Calculated properties

Within vdW-DF-cx, SnH4 in Pban is found to have a cell volume V (10 atoms) of 172.5 Å³.

the Co-Pt-Pd compound Co9Pt2Pd in P4/mmm was studied in DFT-PBE, where its volume of the conventional unit cell equals 146.2 Å³ and its number of formula units Z equals 1.

GaAlN2 (gallium aluminum nitride) in P3m1 was studied in DFT (LDA), where its volume of the unit cell equals 42.74 Å³ and its number of formula units Z equals 1.

ordered Cs0.5Rb0.5Au in P4/mmm was studied in PET-OMAD-S (machine-learned potential), where its cell volume V (4 atoms) equals 137.3 Å³.

Al3InN4 (aluminum indium nitride) in I4/mmm was studied in DFT-PBEsol, where its unit cell volume equals 152.5 Å³ and its number of formula units Z equals 2.

Within DFT-PBEsol, the Sr-Sn compound SrSn2 in I4_1/amd is found to have a unit cell volume (12 atoms) of 384.7 Å³.

paramelaconite (Cu4O3) was studied in DFT-r2SCAN, where its unit cell volume (Z = 4) equals 331.2 Å³ and its volume per atom equals 11.83 Å³.

Within EAM (force field), the Ni-Cu-Al compound Ni2CuAl3 in Cmmm is found to have a volume of the unit cell of 162.3 Å³ and a number of formula units Z of 2.

Within DFT (LDA), chalcopyrite CuGaTe2 in I-42d is found to have a unit-cell volume (16 atoms) of 413.7 Å³ and a volume per atom of 25.86 Å³.

SbNS2Cl6 in Immm was studied in PET-OMAD-S+D3(BJ) (machine-learned potential), where its cell volume V (Z = 2) equals 475.0 Å³ and its volume per atom equals 23.75 Å³.

the Ba-Ag-Au compound BaAg2Au in R-3m was studied in DFT-r2SCAN, where its volume of the conventional unit cell (hexagonal axes, 12 atoms) equals 322.7 Å³ and its volume per atom equals 26.89 Å³.

RhVO4 (rhodium vanadium oxide) in Cc was studied in r2SCAN+U, where its unit cell volume (24 atoms) equals 247.7 Å³.

Within DFT-r2SCAN, CaRh2Si2 (calcium rhodium silicide) in I4/mmm is found to have a cell volume of 165.9 Å³ and a number of atoms in the cell of 10.

Sc2HfTiIr4 in Pm was studied in DFT-r2SCAN, where its unit cell volume equals 131.3 Å³ and its number of atoms in the cell equals 8.

In3P2Sb in Imm2 was studied in CHGNet 0.3.0 (machine-learned potential), where its unit cell volume (Z = 2) equals 349.8 Å³.

CaV2O6·4H2O in P-1 was studied in DFT-r2SCAN, where its volume of the unit cell (Z = 2) equals 417.1 Å³.